Calculated properties

Compound & Symmetry & Theory & Result \\
\hline
Cd2SSe & P-4m2 & RPBE & unit cell volume 227.9 Å³; number of formula units Z 2; volume per atom 28.49 Å³ \\
InGaSeTe & Ima2 & PET-OMat-S (machine-learned potential) & cell volume 473.8 Å³; number of formula units Z 4 \\